First-principles data

[r²SCAN] HgCd3STe3 in R3m, no. 160: conventional cell volume (hexagonal axes) = 784.8 Å³, number of formula units Z = 3